| Formula | Space group | Case | Functional | Remark | Result |
|---|---|---|---|---|---|
| non-crystalline Sb–Te–Se (20 at.% Sb, 62 at.% Te and 18 at.% Se) | - | - | r2SCAN with HSE06's shift | a learned potential made the glass | n (λ = 1550 nm) 4.613 |
| BiGaPd2Zr2(001) surface | I-42d | outermost layer Zr, subsurface GaBi, from the bulk band edges | HSE06 | - | surface EA 3.62 eV |
| Ga6AsSb5 | R3 | - | r²SCAN | - | volume 27.8 Å³/atom |
| aluminum nitride (AlN) | P42/mnm | N interstitial (N_i) | r2SCAN with HSE06 band edges | - | zero-phonon energy for electron capture at a centre of charge 0 2.90 eV; relaxation energy for electron capture in charge state 0 1.17 eV; avg. phonon energy (e⁻ capture at q = 0) 89 meV; lower bound on the Huang–Rhys factor S for electron capture in charge state 0 13.1; classical CC-diagram barrier to nonradiative electron trapping by a defect of charge 0 0.65 eV; photoluminescence peak energy for radiative recombination of a conduction-band electron with the defect in charge state 0 1.74 eV |
| Bi2ZnRb2Cs2 | R-3m | - | HSE06 | - | calculated smallest direct gap 1.09 eV; calculated energy gap including spin-orbit interaction 0.59 eV; calculated min. direct gap (incl. SOC) 0.59 eV |
| tetragonal CoPt(001)/cubic MgSe(100) | - | - | r2SCAN+rVV10 | this method failed a lab check: work of separation | interface separation energy 1.58 J m-2 |
| Al2GaScN4 | Pmm2 | - | optB88-vdW | - | formation enthalpy -1.57 eV per atom |
| FeI | F-43m | - | r2SCAN+U+rVV10 | - | rigidity modulus 11 GPa; elastic modulus (E) 30 GPa |
| Ga4PtRhY2 | Amm2 | - | r²SCAN | - | rigidity modulus 47.8 GPa; elastic modulus (E) 125 GPa; Poisson's ratio 0.31; D_calc 8.59 g/cm³; hydrostatic bulk modulus 107 GPa; A_U 0.89 |
| Ba2CaF6 | Immm | interstitial H | DD-RSH-CAM | - | (1+/1-) defect level above the top of the valence band 8.57 eV; (1+/1-) defect level below the bottom of the conduction band 3.78 eV |
| NdKS2 | R-3m | Zr dopant on a Nd site (Zr_Nd) | r2SCAN+rVV10 with HSE06 band edges | further charges may be stable | ZPL energy for hole capture by the 0 charge state 2.53 eV; lattice relaxation energy for hole capture by the 0 charge state 0.39 eV; ⟨ħω⟩ (h⁺ capture, initial q = 0) 31 meV; lower bound on the Huang–Rhys factor S for hole capture in charge state 0 12.4; classical NMP hole-capture barrier (initial charge state 0) 2.97 eV; emission peak energy for radiative hole capture in charge state 0 2.14 eV |
| Li3La2AlSn4 | P-4m2 | - | r²SCAN | - | magnitude of e²qQ/h at the Al site 0.673 MHz; highest Al NQR frequency 0.202 MHz |
| Ir6PtNi | P4/nmm | - | SevenNet-0 (machine-learned potential) | - | B_0 307 GPa |
| cesium aluminate (CsAlO2) | P2/m | - | r2SCAN0 | - | formation enthalpy -2.73 eV per atom |
| CBrN | Pmmn | at 6 GPa | r2SCAN+D3(BJ) | - | lowest zone-centre optic mode frequency (negative when imaginary) 87.24 cm^-1 |
| C11H12N4S2 | P-1 | - | r2SCAN+rVV10 | - | average net Bader charge per C atom 0.18 e; average net Bader charge per H atom 0.10 e; average net Bader charge per N atom -0.82 e; average net Bader charge per S atom 0.04 e |
| Bi12TeO20 | I23 | - | r2SCAN+rVV10 | - | D_calc 9.17 g/cm³; E_compound − E_competing phases 48 meV per atom; cohesive energy of the solid 4.02 eV per atom |
| AgCuCa3 | P21/m | neutral Cu vacancy (V_Cu), Cu-rich | r2SCAN+rVV10 | - | energy of formation 0.66 eV |
| ZrVCo | Imma | - | MS1 | - | calculated energy band gap 0.00 eV |
| NiRh2YB | P4/mmm | - | HSE06 | - | lowest zone-centre optic mode frequency (negative when imaginary) 112.5 cm^-1 |
| SnCuF6(010) surface | P-1 | outermost layer F, subsurface 2 F | r²SCAN | - | directionally averaged tensile surface stress 0.2 N/m |
| tellurium tetrafluoride (TeF4) | C2/c | - | r2SCAN+rVV10 shifted to the HSE06 gap | - | refractive index in the long-wavelength limit 1.59; electronic contribution to the dielectric constant 2.54; 589 nm refractive index 1.61; birefringence Δn at long wavelengths 0.142; birefringence at 589 nm 0.151; Abbe's number 45 |
| Ta2Be17 | R-3m | neutral B in an interstitial position (B_i), 38-atom cell | revTPSS | - | D(E) averaged from about 0.4 eV below to about 0.4 eV above E_F 0.172 states/eV per atom |
| La2CoPtN | P4/mmm | - | r2SCAN+SOC | - | orbital magnetic moment of cobalt with spins along the b axis 0.069 μ_B; orbital magnetic moment of nitrogen with spins along the b axis 0.002 μ_B; orbital moment of Co for a-axis magnetisation 0.067 μ_B; orbital moment of N for a-axis magnetisation 0.002 μ_B |
| Ga4HgP4Se | R3m | - | strained cells' levels (r2SCAN, without spin-orbit coupling) | - | deformation potential Ξ of the conduction band 7.0 eV |
| AlCuSi2As4 | P-42c | - | r²SCAN | - | volume 21.1 Å³/atom |
| Na4CuPu3S8 | R-3m | - | r²SCAN | - | average volume of sodium atoms by Bader partitioning 9.3 Å^3; average volume of copper atoms by Bader partitioning 13.2 Å^3; average volume of plutonium atoms by Bader partitioning 19.2 Å^3; average volume of sulfur atoms by Bader partitioning 30.9 Å^3 |
| Al3PdTi2 | P63/mmc | - | r²SCAN | - | Im ε_inter at ħω = 0.5 eV 64; Im ε_inter at ħω = 0.75 eV 53; Im ε_inter at ħω = 1 eV 34; Im ε_inter at ħω = 1.25 eV 27; Im ε_inter at ħω = 1.5 eV 26; Im ε_inter at ħω = 2 eV 22 |
| V2PTe2 | R-3m | - | r2SCAN+rVV10 | - | product of resistivity and electron mean free path along the least favourable axis 210 ×10⁻¹⁶ Ω m² |
| Pt2NiZnO6 | Cmmm | - | r2SCAN+U | - | energy above the hull (EAH) 51 meV per atom; D_calc 9.55 g/cm³; heat of formation with spin-orbit effects included -1.021 eV per atom |
| IrPdTe4 | P2/m | - | r2SCAN+rVV10 | - | elastic constant C44 32.6 GPa; elastic constant C55 29.2 GPa; elastic constant C66 25.9 GPa; elastic constant C15 5.8 GPa; elastic constant C25 -7.9 GPa; elastic constant C35 24.1 GPa |
| ordered GaSb0.75As0.25 | I-42m | - | r²SCAN | - | D_calc 5.49 g/cm³; E_compound − E_competing phases 15 meV per atom; cohesive energy of the solid 3.01 eV per atom |